Computed values

r2SCAN+U run on infinite-layer NdNiO2 finished: unit cell volume (4 atoms) = 50.64 Å³
GGA-PBEsol run on Ge3Si in P21/m, no. 11 finished: unit cell volume = 177.2 Å³, number of formula units Z = 2, volume per atom = 22.15 Å³
r²SCAN run on beryllium lead zinc sulfide (BePbZn2S4) in I-42m, no. 121 finished: unit cell volume (16 atoms) = 332.8 Å³, volume per atom = 20.80 Å³
HSE run on intermetallic SrZn3Ga in I4mm, no. 107 finished: unit cell volume = 208.4 Å³, number of atoms in the cell = 10, volume per atom = 20.84 Å³
r²SCAN run on In (indium) in I4/mmm, no. 139 finished: unit cell volume = 52.58 Å³, number of atoms in the cell = 2
MACE-MPA-0 (machine-learned potential) run on niobium cobalt sulfide (NbCo3S4) in P-43m, no. 215 (remark: not the ground state) finished: unit cell volume (Z = 1) = 144.8 Å³, volume per atom = 18.10 Å³
r²SCAN run on Ti5NbRh2 in I4/mmm finished: unit cell volume (16 atoms) = 251.5 Å³, volume per atom = 15.72 Å³
GGA-PBE run on TiMoN2 in P4/mmm finished: unit cell volume (Z = 1) = 39.49 Å³